Computed values

Compound; Method; Remark; Result
interface between Nb₃V and Al₂O₃; r2SCAN with HSE06 band edges; "a learned potential made the glass; doubtful"; hole injection barrier 4.591 eV
interface between crystalline Ta₃WN₄ and HfO₂; r2SCAN with HSE06 band edges; "a learned potential made the glass; doubtful"; hole injection barrier 3.461 eV
P63mc MoN(10-10) on P4/nmm BiOF(001); r2SCAN+rVV10 with HSE06 band edges; this method failed a lab check: a barrier's change between two metals on one substrate; hole injection barrier 3.96 eV
interface between crystalline NbZrN₂ and Al₂O₃, with 4.5 O/nm² at the interface; r2SCAN with HSE06 band edges; "a learned potential made the glass; doubtful"; hole injection barrier 3.326 eV
interface between Ir₃Zn and ZrO₂; r2SCAN with HSE06 band edges; "a learned potential made the glass; doubtful"; hole injection barrier 3.428 eV
interface between crystalline Cr₃V and ZrO₂, with 7 O/nm² at the interface; r2SCAN with HSE06 band edges; "a learned potential made the glass; doubtful"; hole injection barrier 3.561 eV
CuAu₃(110) on top of PoO₂(110); r2SCAN+rVV10 with HSE06 band edges; this method failed a lab check: a barrier's change between two metals on one substrate; hole injection barrier 2.16 eV
1L Bi₂Se₃/Ru(0001) interface; r2SCAN+rVV10 with HSE06 band edges; this method failed a lab check: a barrier's change between two contacts, against spectra; hole injection barrier 1.765 eV
Sr on InGaP2(110); r2SCAN with HSE06 band edges; "this method failed a lab check: a barrier's change between two contacts on one III–V crystal; this method failed a lab check: a barrier's change between two nitrides or other such compounds on Si or Ge"; hole injection barrier 0.99 eV
1L PbI₂/Os(0001) interface; r2SCAN+rVV10 with HSE06 band edges; "the sheet didn't stay whole; this method failed a lab check: a barrier's change between two contacts, against spectra"; hole injection barrier 2.082 eV
amorphous Sr0.8Ge0.2O1.2 on 4H-SiC; r2SCAN with hybrid band edges; a learned potential made the glass; ΔEv (barrier for holes) 1.764 eV
interface between crystalline WZr and HfO₂; r2SCAN with HSE06 band edges; "a learned potential made the glass; doubtful"; hole injection barrier 4.375 eV